Q: What does r²SCAN give for Au4In2Ge (P-1)?
A: The unit cell volume is 295.1 Å³ and the number of formula units Z is 2.

Task: estimate the PBE0 result for tetragonal Cl₁₅Li₃₁MnO₈Se (P4mm, tetragonal).
Answer: unit cell volume (Z = 1) 754.3 Å³ and volume per atom 13.47 Å³

Task: estimate the LDA result for tetragonal MnPSr (P4/nmm, tetragonal).
Answer: unit cell volume (6 atoms) 124.4 Å³

Q: What does HSE06 give for cubic Be₃Te₄Zn (P-43m, cubic)?
A: The unit cell volume (8 atoms) is 191.4 Å³.

Task: estimate the r²SCAN result for cubic CuNiPdSb (F-43m, cubic).
Answer: unit cell volume (16 atoms) 231.2 Å³ and volume per atom 14.45 Å³

Q: What does LDA give for L12 Au₃Pd?
A: The unit cell volume (4 atoms) is 63.63 Å³ and the volume per atom is 15.91 Å³.

Q: What does r²SCAN give for Cu3O4 (P-1)?
A: The unit cell volume is 80.01 Å³, the number of formula units Z is 1 and the volume per atom is 11.43 Å³.

Task: estimate the TM result for Cs2SeI4 (I4/mmm).
Answer: unit cell volume 698.7 Å³, number of formula units Z 2 and volume per atom 49.90 Å³

Task: estimate the r²SCAN result for WMoSi2C4 (P3m1).
Answer: unit cell volume 91.86 Å³ and number of atoms in the cell 8

Q: What does LDA give for Ge6Sn2Se7Te (Pm)?
A: The unit cell volume is 370.6 Å³ and the number of formula units Z is 1.

Task: estimate the r²SCAN result for Pd6Zn2B (Fm-3m).
Answer: unit cell volume (Z = 4) 505.4 Å³

Q: What does r²SCAN give for tetragonal Ge₂HfMo₅ (P-4m2, tetragonal)?
A: The unit cell volume is 125.0 Å³ and the number of formula units Z is 1.

Q: What does PBEsol, at 300 K with vibrations, on the crystal relaxed again in that give for delafossite palladium cobaltate (R-3m, rhombohedral)?
A: The unit cell volume (hexagonal axes) is 122.2 Å³ and the number of formula units Z is 3.

Task: estimate the OFR2 result for tetragonal Au₂CaGe₂ (I4/mmm, tetragonal).
Answer: unit cell volume 201.2 Å³ and number of formula units Z 2

Task: estimate the r²SCAN result for tetragonal CrIr₂Rh (P4/mmm, tetragonal).
Answer: unit cell volume (4 atoms) 54.97 Å³

Task: estimate the r²SCAN result for tetragonal PuRh₂Si₂ (I4/mmm, tetragonal).
Answer: unit cell volume (Z = 2) 165.8 Å³

Q: What does HSE06 give for B5P2AsSb2 (C2)?
A: The unit cell volume (Z = 2) is 284.2 Å³.

Q: What does r²SCAN give for rhombohedral In(OH)₃ (indium hydroxide) (R-3, rhombohedral)?
A: The unit cell volume (hexagonal axes, 84 atoms) is 761.9 Å³ and the volume per atom is 9.070 Å³.

Task: estimate the r²SCAN result for cubic Hg₃PbTe₄ (P-43m, cubic).
Answer: unit cell volume (8 atoms) 309.1 Å³

Task: estimate the PET-OMAD-S (machine-learned potential) result for orthorhombic CuTiZr (Imma, orthorhombic).
Answer: unit cell volume 199.0 Å³ and number of atoms in the cell 12

Task: estimate the GGA-PBEsol result for ZnLaScO4 (I4mm).
Answer: unit cell volume (Z = 2) 174.8 Å³

Q: What does r²SCAN give for orthorhombic MnB₄ (manganese tetraboride) (Pnnm, orthorhombic)?
A: The unit cell volume (10 atoms) is 71.94 Å³ and the volume per atom is 7.194 Å³.

Task: estimate the GGA-PBEsol result for rhombohedral La₂NiO₆Zn (R-3, rhombohedral).
Answer: unit cell volume (hexagonal axes, Z = 3) 340.7 Å³

Task: estimate the PET-OMAD-S (machine-learned potential) result for KTlCl4 (I41/a).
Answer: unit cell volume (24 atoms) 724.0 Å³ and volume per atom 30.17 Å³